DFT results

orthorhombic Ti2Ni8IrPtAl4 (Cmm2); r2SCAN; work of adhesion Wad on Cu(001) (r2SCAN) 2.95 J m-2; wetting ratio with the copper (001) surface calculated using the r²SCAN meta-GGA 0.85